| compound | symmetry | system | theory | result |
|---|---|---|---|---|
| wurtzite beryllia | - | biaxially strained by +2% in the (101̄0) plane, cell otherwise fixed | WC | energy relative to the unstrained cell 8.263 meV/atom; mean in-plane stress, positive in tension 9.998 GPa |
| Hf2 S5 Se3 Zr2 | Pm, no. 6 | shear strain of +4.5% between the [100] and [010] directions | PET-OMAD-S+D3(BJ) (machine-learned potential) | energy relative to the unstrained cell 6.735 meV/atom; shear stress 2.272 GPa |